Calculated properties

1. Sc$_3$FeIn$_3$Ge$_2$ (P$\bar{6}$2m): r2SCAN main component V$_{zz}$ of the EFG tensor at Sc -0.91 ×10²¹ V/m², asymmetry parameter of the electric field gradient at Sc 0.63, Sc quadrupolar coupling magnitude 4.86 MHz, frequency of the uppermost Sc NQR line 0.998 MHz, main component V$_{zz}$ of the EFG tensor at Fe 1.77 ×10²¹ V/m², asymmetry parameter of the electric field gradient at Fe 0.16
2. MgHf$_6$Zr (Amm2): r2SCAN main component V$_{zz}$ of the EFG tensor at Mg 0.61 ×10²¹ V/m², asymmetry parameter of the electric field gradient at Mg 0.03, Mg quadrupolar coupling magnitude 2.91 MHz, frequency of the uppermost Mg NQR line 0.874 MHz, main component V$_{zz}$ of the EFG tensor at Zr 5.47 ×10²¹ V/m², asymmetry parameter of the electric field gradient at Zr 0.32
3. SrAu$_4$Al$_8$Si (P4mm): r2SCAN main component V$_{zz}$ of the EFG tensor at Sr 5.28 ×10²¹ V/m², asymmetry parameter of the electric field gradient at Sr 0.00, Sr quadrupolar coupling magnitude 39.0 MHz, frequency of the uppermost Sr NQR line 6.49 MHz, main component V$_{zz}$ of the EFG tensor at Si -0.88 ×10²¹ V/m², asymmetry parameter of the electric field gradient at Si 0.00
4. Ta$_2$C (tantalum hemicarbide) (Pnnm): r2SCAN main component V$_{zz}$ of the EFG tensor at Ta -17.8 ×10²¹ V/m², asymmetry parameter of the electric field gradient at Ta 0.55, Ta quadrupolar coupling magnitude 1365 MHz, frequency of the uppermost Ta NQR line 283 MHz, main component V$_{zz}$ of the EFG tensor at C -0.67 ×10²¹ V/m², asymmetry parameter of the electric field gradient at C 0.49
5. CsPaH$_2$F$_8$ (P$\bar{3}$): r2SCAN main component V$_{zz}$ of the EFG tensor at H 3.89 ×10²¹ V/m², asymmetry parameter of the electric field gradient at H 0.00, H quadrupolar coupling magnitude 0.269 MHz, frequency of the uppermost H NQR line 0.202 MHz
6. V$_6$FeSi (Pm$\bar{3}$): r2SCAN main component V$_{zz}$ of the EFG tensor at V -3.62 ×10²¹ V/m², asymmetry parameter of the electric field gradient at V 0.99, V quadrupolar coupling magnitude 4.56 MHz, frequency of the uppermost V NQR line 0.873 MHz, main component V$_{zz}$ of the EFG tensor at Fe 0.00 ×10²¹ V/m², main component V$_{zz}$ of the EFG tensor at Si 0.00 ×10²¹ V/m²
7. ZrNb$_2$Sb (Cmcm): r2SCAN main component V$_{zz}$ of the EFG tensor at Zr -5.39 ×10²¹ V/m², asymmetry parameter of the electric field gradient at Zr 0.58, Zr quadrupolar coupling magnitude 23.0 MHz, frequency of the uppermost Zr NQR line 6.51 MHz, main component V$_{zz}$ of the EFG tensor at Sb -1.32 ×10²¹ V/m², asymmetry parameter of the electric field gradient at Sb 0.89
8. NaBi$_6$O$_4$(AsO$_4$)$_4$ (P$\bar{1}$): r2SCAN main component V$_{zz}$ of the EFG tensor at Na -1.37 ×10²¹ V/m², asymmetry parameter of the electric field gradient at Na 0.80, Na quadrupolar coupling magnitude 3.44 MHz, frequency of the uppermost Na NQR line 1.89 MHz
9. K$_3$La$_2$PrO$_6$ (C2/m): r2SCAN main component V$_{zz}$ of the EFG tensor at La 17.7 ×10²¹ V/m², asymmetry parameter of the electric field gradient at La 0.00, La quadrupolar coupling magnitude 88.4 MHz, frequency of the uppermost La NQR line 18.9 MHz
10. CdSbO$_2$Cl (P2$_1$/m): r2SCAN main component V$_{zz}$ of the EFG tensor at Cd 7.64 ×10²¹ V/m², asymmetry parameter of the electric field gradient at Cd 0.43, main component V$_{zz}$ of the EFG tensor at Sb -34.4 ×10²¹ V/m², asymmetry parameter of the electric field gradient at Sb 0.33, Sb quadrupolar coupling magnitude 452 MHz, frequency of the uppermost Sb NQR line 133 MHz
11. C$_{18}$H$_{24}$Cl$_2$N$_4$O$_2$ (P$\bar{1}$): r²SCAN+rVV10 main component V$_{zz}$ of the EFG tensor at O -13.7 ×10²¹ V/m², asymmetry parameter of the electric field gradient at O 0.81, O quadrupolar coupling magnitude 8.49 MHz, frequency of the uppermost O NQR line 2.32 MHz, main component V$_{zz}$ of the EFG tensor at Cl 0.87 ×10²¹ V/m², asymmetry parameter of the electric field gradient at Cl 0.51
12. Rh$_6$GeB$_3$ (P2$_1$/m): r2SCAN main component V$_{zz}$ of the EFG tensor at Ge 5.16 ×10²¹ V/m², asymmetry parameter of the electric field gradient at Ge 0.78, Ge quadrupolar coupling magnitude 24.4 MHz, frequency of the uppermost Ge NQR line 3.86 MHz
13. La$_2$FeAgC (P4/mmm): r2SCAN main component V$_{zz}$ of the EFG tensor at La -31.4 ×10²¹ V/m², asymmetry parameter of the electric field gradient at La 0.06, La quadrupolar coupling magnitude 157 MHz, frequency of the uppermost La NQR line 33.5 MHz, main component V$_{zz}$ of the EFG tensor at Fe -13.9 ×10²¹ V/m², asymmetry parameter of the electric field gradient at Fe 0.00
14. BaLa$_3$Ru (Pmmm): r2SCAN main component V$_{zz}$ of the EFG tensor at Ba 1.32 ×10²¹ V/m², asymmetry parameter of the electric field gradient at Ba 0.59, Ba quadrupolar coupling magnitude 7.52 MHz, frequency of the uppermost Ba NQR line 3.97 MHz, main component V$_{zz}$ of the EFG tensor at Ru 2.95 ×10²¹ V/m², asymmetry parameter of the electric field gradient at Ru 0.64
15. CaIrSn (P4/nmm): r²SCAN+rVV10 main component V$_{zz}$ of the EFG tensor at Ca -0.80 ×10²¹ V/m², asymmetry parameter of the electric field gradient at Ca 0.00, Ca quadrupolar coupling magnitude 0.793 MHz, frequency of the uppermost Ca NQR line 0.170 MHz, main component V$_{zz}$ of the EFG tensor at Sn -4.05 ×10²¹ V/m², asymmetry parameter of the electric field gradient at Sn 0.00
16. Ti$_3$Fe$_2$Rh (P4/mmm): r2SCAN main component V$_{zz}$ of the EFG tensor at Fe 0.88 ×10²¹ V/m², asymmetry parameter of the electric field gradient at Fe 0.00, main component V$_{zz}$ of the EFG tensor at Rh -0.21 ×10²¹ V/m², asymmetry parameter of the electric field gradient at Rh 0.00